PaV3O6 in R3 was studied in r2SCAN+U, where its unit-cell volume (hexagonal axes) equals 351.6 Å³, its number of formula units Z equals 3 and its volume per atom equals 11.72 Å³.